Within revPBE+D3, lithium gallium disulfide (Pna21) is found to have an E_form of -1.10 eV atom⁻¹.
Pt6FeTa2 (C2/m) was studied in r2SCAN meta-GGA, where its average Bader volume of Ta equals 11.9 Å3, its average Bader volume of Fe equals 10.5 Å3 and its average Bader volume of Pt equals 17.3 Å3.